Simulation summary

We ran r²SCAN+rVV10 on monoclinic Tl2Se5 (space group C2/m) and found that its conventional cell volume is 387.5 Å³ and its number of atoms in the cell is 14.